Calculated properties

ordered Mg0.25Zn0.75Te (P3m1) by GGA-PBEsol -> lowest optical phonon at the zone centre (negative if imaginary) 32.05 cm⁻¹
Ca2PtAuP2 (P-6m2), under biaxial strain of +4.5% in the (001) plane, other dimensions fixed by HSE06 -> lowest optical phonon at the zone centre (negative if imaginary) 39.56 cm⁻¹
InGaBAs3 (Imm2) by GGA-PBEsol -> lowest optical phonon at the zone centre (negative if imaginary) 51.12 cm⁻¹
Al3BP3As (Pmm2), under biaxial strain of -1.5% in the (001) plane by r²SCAN -> lowest optical phonon at the zone centre (negative if imaginary) 95.89 cm⁻¹
GaBr (C2/m), on the lattice of GaCl by PET-OMAD-S+D3(BJ) (machine-learned potential) -> lowest optical phonon at the zone centre (negative if imaginary) 26.05 cm⁻¹
SrMgAsO4F (C2/c), at the lattice parameters of CaMgAsO4F by GGA-PBEsol -> lowest optical phonon at the zone centre (negative if imaginary) 42.99 cm⁻¹, mean electronic relative permittivity 3.035, long-wavelength refractive index (mean over directions) 1.742
Ti5Cu (Cmmm) by PET-MAD-S 1.6 (machine-learned potential) -> lowest optical phonon at the zone centre (negative if imaginary) 121.3 cm⁻¹
Mg3Zn4Se7 (R3m) by r²SCAN -> lowest optical phonon at the zone centre (negative if imaginary) 28.09 cm⁻¹, mean lattice thermal conductivity at 300 K 12.43 W/(m K), lattice thermal conductivity across the c axis at 300 K 13.25 W/(m K), lattice thermal conductivity along the c axis at 300 K 10.79 W/(m K), mean lattice thermal conductivity at 300 K with a single isotope of each element 13.19 W/(m K)
MgCo4In3 (P4/mmm) by MACE-MPA-0 (machine-learned potential) -> lowest optical phonon at the zone centre (negative if imaginary) 91.36 cm⁻¹
WO2 (Fm-3m) by GAM -> lowest optical phonon at the zone centre (negative if imaginary) -198.4 cm⁻¹
Cu4SSeTe2 (P3m1) by MACE-MPA-0 (machine-learned potential) -> lowest optical phonon at the zone centre (negative if imaginary) 32.47 cm⁻¹
MgAsSe2Br (C2/m) by GGA-PBEsol -> lowest optical phonon at the zone centre (negative if imaginary) 39.24 cm⁻¹